DFT results

r2SCAN run on Ir2 Mg5 (space group No. 194) finished: Bader partial charge averaged over Mg sites = 1.50 e, Bader partial charge averaged over Ir sites = -3.75 e
r2SCAN run on Hf2 Pd4 Sc1 Si4 (space group No. 71) finished: Bader partial charge averaged over Sc sites = 1.60 e, Bader partial charge averaged over Hf sites = 1.70 e, Bader partial charge averaged over Pd sites = -0.95 e, Bader partial charge averaged over Si sites = -0.30 e
r2SCAN run on Cu1 Pd5 Pt2 (space group No. 139) finished: Bader partial charge averaged over Pd sites = 0.00 e, Bader partial charge averaged over Pt sites = -0.14 e, Bader partial charge averaged over Cu sites = 0.31 e
r2SCAN run on Al1 Fe6 Nb5 (space group No. 71) finished: Bader partial charge averaged over Nb sites = 0.78 e, Bader partial charge averaged over Fe sites = -0.84 e, Bader partial charge averaged over Al sites = 1.14 e
r2SCAN run on Mg1 Pd4 Sb2 Sr1 (space group No. 166) finished: Bader partial charge averaged over Sr sites = 1.43 e, Bader partial charge averaged over Mg sites = 1.61 e, Bader partial charge averaged over Pd sites = -0.76 e, Bader partial charge averaged over Sb sites = -0.01 e
r2SCAN run on Ni4 Sb4 Ti3 (space group No. 121) finished: Bader partial charge averaged over Ti sites = 1.41 e, Bader partial charge averaged over Ni sites = -0.75 e, Bader partial charge averaged over Sb sites = -0.30 e
r2SCAN run on ZrIr4Sn6 (space group I-42m) finished: Bader partial charge averaged over Zr sites = 1.61 e, Bader partial charge averaged over Ir sites = -1.27 e, Bader partial charge averaged over Sn sites = 0.58 e
r²SCAN+rVV10 run on Au1 F2 O6 S2 (space group No. 2) finished: Bader partial charge averaged over Au sites = 1.16 e, Bader partial charge averaged over S sites = 4.06 e, Bader partial charge averaged over O sites = -1.31 e, Bader partial charge averaged over F sites = -0.72 e
r²SCAN+U+rVV10 run on CuCr(NH3)4O4 (space group C2/c) finished: Bader partial charge averaged over Cu sites = 1.14 e, Bader partial charge averaged over Cr sites = 2.18 e, Bader partial charge averaged over O sites = -0.97 e, Bader partial charge averaged over N sites = -1.18 e, Bader partial charge averaged over H sites = 0.44 e
r2SCAN run on Ag1 Al1 Mg1 Zn1 (space group No. 216) finished: Bader partial charge averaged over Mg sites = 1.61 e, Bader partial charge averaged over Ag sites = -1.40 e, Bader partial charge averaged over Zn sites = -0.85 e, Bader partial charge averaged over Al sites = 0.64 e
r2SCAN run on B2 Fe5 Ga1 Ta2 (space group No. 127) finished: Bader partial charge averaged over Ta sites = 1.32 e, Bader partial charge averaged over Fe sites = -0.19 e, Bader partial charge averaged over Ga sites = -0.07 e, Bader partial charge averaged over B sites = -0.80 e
r2SCAN run on Ag1 C1 La4 (space group No. 15) finished: Bader partial charge averaged over La sites = 0.89 e, Bader partial charge averaged over Ag sites = -1.58 e, Bader partial charge averaged over C sites = -1.97 e
r2SCAN run on Fe2 Ge2 Np1 (space group No. 12) finished: Bader partial charge averaged over Np sites = 1.41 e, Bader partial charge averaged over Fe sites = 0.13 e, Bader partial charge averaged over Ge sites = -0.84 e
r2SCAN run on Al2 Au5 Ca1 (space group No. 71) finished: Bader partial charge averaged over Ca sites = 1.49 e, Bader partial charge averaged over Au sites = -1.07 e, Bader partial charge averaged over Al sites = 1.92 e
r2SCAN run on K8 Tl11 (space group No. 167) finished: Bader partial charge averaged over K sites = 0.73 e, Bader partial charge averaged over Tl sites = -0.53 e
r2SCAN run on KBC3F5 (space group P21/c) finished: Bader partial charge averaged over K sites = 0.93 e, Bader partial charge averaged over B sites = 2.39 e, Bader partial charge averaged over C sites = 0.21 e, Bader partial charge averaged over F sites = -0.79 e
r2SCAN run on Cu1 Er1 S3 Sr1 (space group No. 63) finished: Bader partial charge averaged over Sr sites = 1.56 e, Bader partial charge averaged over Er sites = 1.94 e, Bader partial charge averaged over Cu sites = 0.39 e, Bader partial charge averaged over S sites = -1.30 e
r²SCAN+rVV10 run on C4 Cl4 O2 S1 (space group No. 15) finished: Bader partial charge averaged over C sites = 0.10 e, Bader partial charge averaged over O sites = -1.33 e, Bader partial charge averaged over S sites = 2.73 e, Bader partial charge averaged over Cl sites = -0.11 e
r²SCAN+rVV10 run on C2H5IN6PbS (space group P21/c) finished: Bader partial charge averaged over Pb sites = 1.23 e, Bader partial charge averaged over C sites = 1.20 e, Bader partial charge averaged over N sites = -0.83 e, Bader partial charge averaged over H sites = 0.43 e, Bader partial charge averaged over S sites = -0.16 e, Bader partial charge averaged over I sites = -0.64 e
r2SCAN run on Cu2 Ti3 Zr2 (space group No. 160) finished: Bader partial charge averaged over Zr sites = 1.00 e, Bader partial charge averaged over Ti sites = 0.31 e, Bader partial charge averaged over Cu sites = -1.47 e
r2SCAN run on Ba2 In3 Pd4 Sn1 (space group No. 115) finished: Bader partial charge averaged over Ba sites = 1.29 e, Bader partial charge averaged over Pd sites = -0.87 e, Bader partial charge averaged over In sites = 0.28 e, Bader partial charge averaged over Sn sites = 0.09 e
r2SCAN run on Mg1 Nb1 Sc2 (space group No. 123) finished: Bader partial charge averaged over Sc sites = 1.07 e, Bader partial charge averaged over Mg sites = -0.51 e, Bader partial charge averaged over Nb sites = -1.62 e
r²SCAN+rVV10 run on C3H5F5O2S (space group No. 14) finished: Bader partial charge averaged over C sites = 0.54 e, Bader partial charge averaged over H sites = 0.22 e, Bader partial charge averaged over O sites = -1.23 e, Bader partial charge averaged over S sites = 3.22 e, Bader partial charge averaged over F sites = -0.69 e
r²SCAN+rVV10 run on RbZnScCl6 (space group P-31c) finished: Bader partial charge averaged over Rb sites = 0.89 e, Bader partial charge averaged over Zn sites = 1.24 e, Bader partial charge averaged over Sc sites = 2.03 e, Bader partial charge averaged over Cl sites = -0.69 e